{"formula": "Nb2CoAl3", "sg": "R-3m", "xc": "r2SCAN", "net moment per formula unit [μB]": 0.00}
{"formula": "CoSnCl6", "sg": "R-3", "xc": "PBEsol", "remark": "another spin order may be lower", "net moment per formula unit [μB]": 3.00}
{"formula": "YScSi2O7", "sg": "C2", "xc": "r2SCAN", "net moment per formula unit [μB]": 0.00}
{"formula": "BiPt3Se5", "sg": "P31m", "xc": "r2SCAN", "net moment per formula unit [μB]": 0.00}